Calculated properties

At the r2SCAN+U level, MgMn2GaO6 in P1 shows a second-order elastic constant C11 of 350 GPa, a second-order elastic constant C12 of 157 GPa, a second-order elastic constant C13 of 127 GPa, a second-order elastic constant C22 of 333 GPa, a second-order elastic constant C23 of 117 GPa and a second-order elastic constant C33 of 314 GPa.
According to r2SCAN+rVV10, orthorhombic Sr6RhPt in Amm2 has a second-order elastic constant C11 of 34.3 GPa, a second-order elastic constant C12 of 18.2 GPa, a second-order elastic constant C13 of 10.8 GPa, a second-order elastic constant C22 of 51.6 GPa, a second-order elastic constant C23 of 16.3 GPa and a second-order elastic constant C33 of 29.4 GPa.